Mn₃P (space group I4̄) by DFT (r2SCAN) => shear modulus 62.7 GPa, tensile modulus 148 GPa, Poisson ratio 0.18, ρ_calc 6.20 g/cm^3, B 77.5 GPa, A^U 0.16; vs lab value: density 6.7 g/cm³
Al6C5 (space group R-3c), (11-23) surface by DFT (r2SCAN) => surface energy 0.47 J/m2
AlLa₂O₆Y (space group R3̄) by DD-r²SCANH => theoretical smallest valence-to-conduction band gap at the same k-point 6.994 eV
CuNiSbS3 (space group P212121) by strained cells' stresses (r²SCAN+rVV10) => longitudinal modulus used as AMSET input 99 GPa